Simulation summary

DFT-HSE06 predicts that CuAg2SbTe4 [I-42m] has a conventional cell volume (Z = 2) of 505.4 Å³.

DFT-PBE gives PdFe4 [I4/mmm] a unit-cell volume of 126.7 Å³ and a number of atoms in the cell of 10.

PBE+D3(BJ) predicts that MoSSe [P-6m2] has a unit-cell volume (6 atoms) of 110.8 Å³.

DFT-PBEsol predicts that GaB4As5 [Cm] has a unit cell volume of 301.7 Å³ and a number of atoms in the cell of 20.

r²SCAN+D3(BJ) gives Pt3SnS6Se2 [P3m1] a volume of the conventional unit cell (12 atoms) of 244.5 Å³ and a volume per atom of 20.37 Å³.

DFT-r2SCAN predicts that RuLi2SbO6 [R-3] has a unit cell volume (hexagonal axes, 60 atoms) of 656.4 Å³.

DFT-r2SCAN gives FeNi4S4 [I-42m] a conventional cell volume (18 atoms) of 268.9 Å³.

DFT-r2SCAN predicts that CaLiSb [P-62m] has a unit cell volume of 226.0 Å³, a number of formula units Z of 3 and a volume per atom of 25.11 Å³.

DFT-PBEsol gives InBPSb [P3m1] a unit-cell volume (4 atoms) of 85.40 Å³ and a volume per atom of 21.35 Å³.

DFT-PBE gives beta′-ZnAg [Pm-3m] a volume of the unit cell of 32.30 Å³ and a number of formula units Z of 1.

MACE-MPA-0 (machine-learned potential) predicts that In2GaNSb2 [P3m1] has a unit cell volume of 320.5 Å³ and a number of atoms in the cell of 12.

DFT-r2SCAN gives Pb2GeS2Se [I4/mmm] a unit-cell volume (12 atoms) of 302.9 Å³.

DFT-r2SCAN predicts that Mg4CsP3 [P4/mmm] has a cell volume V (Z = 1) of 202.1 Å³.

MACE-MPA-0 (machine-learned potential) gives Al3Ga3N2As4 [P3m1] a unit cell volume of 232.2 Å³, a number of formula units Z of 1 and a volume per atom of 19.35 Å³.

DFT-PBEsol gives Cd3Zn3Se2Te4 [P3m1] a volume of the unit cell of 348.4 Å³ and a number of atoms in the cell of 12.

DFT-r2SCAN predicts that Y3Te2Se [I4/mmm] has a cell volume V (12 atoms) of 332.0 Å³.